{"formula": "Rb2LaNb2O7Cl", "sg": "P4/mmm", "xc": "r2SCAN+rVV10", "conventional cell volume [Å³]": 223.7, "number of formula units Z": 1}
{"formula": "zinc-blende AlP", "sg": "F-43m", "xc": "PBE", "cell volume V [Å³]": 166.9, "number of atoms in the cell": 8, "volume per atom [Å³]": 20.86}
{"formula": "Fe2CoMn", "sg": "P4/mmm", "xc": "PBEsol", "remark": "doubtful", "conventional cell volume [Å³]": 41.31, "number of atoms in the cell": 4}
{"formula": "Sc4YN5", "sg": "I4/m", "xc": "PBEsol", "unit-cell volume (Z = 2) [Å³]": 236.8}
{"formula": "SrCe2O4", "sg": "Cc", "xc": "r²SCAN", "cell volume (28 atoms) [Å³]": 418.6}
{"formula": "Pd3Tl2SeS", "sg": "R3m", "xc": "PBEsol", "unit-cell volume (hexagonal axes) [Å³]": 415.2, "number of formula units Z": 3, "volume per atom [Å³]": 19.77}
{"formula": "Pa4CoTm2O14", "sg": "C2/m", "xc": "r2SCAN+U", "cell volume V [Å³]": 522.1, "number of atoms in the cell": 42}
{"formula": "Ta2W3CN4", "sg": "Cm", "xc": "PBEsol", "cell volume [Å³]": 206.4, "number of formula units Z": 2}